First-principles data

Q: What does r2SCAN+rVV10 give for 1L-PtSe2 supported on Pd(100)?
A: The unrelaxed work of separation is 1.827 J/m², the spacing is 2.146 Å, the work function of the contact is 5.166 eV and the change of vacuum level on adding the sheet is -0.077 eV.